Simulation summary

cubic perovskite SrCoO3 (Pm-3m) | r²SCAN | unit cell volume (5 atoms): 55.00 Å³ | volume per atom: 11.00 Å³
RhCd (P213) | PBEsol | unit cell volume: 131.7 Å³ | number of formula units Z: 4
cubic La3Pb (Pm-3m) | r2SCAN+D3(BJ) | unit cell volume: 127.9 Å³ | number of atoms in the cell: 4
tetragonal HgZnSe2 (I-42d) | HSE06+D3 | unit cell volume: 398.9 Å³ | number of formula units Z: 4 | volume per atom: 24.93 Å³
monoclinic Y5Si2O12 (C2/m) | SevenNet-0 (machine-learned potential) | unit cell volume (Z = 2): 476.8 Å³ | volume per atom: 12.55 Å³
VNiIrPt (Pmmm) | MACE-MPA-0 (machine-learned potential) | unit cell volume (4 atoms): 54.14 Å³ | volume per atom: 13.53 Å³
monoclinic CCl3F3Ge (C2/m) | r2SCAN+D3(BJ)-ATM | unit cell volume (32 atoms): 698.7 Å³ | volume per atom: 21.83 Å³
orthorhombic Lu3Si7 (Cmmm) | HSE06 | unit cell volume: 353.2 Å³ | number of atoms in the cell: 20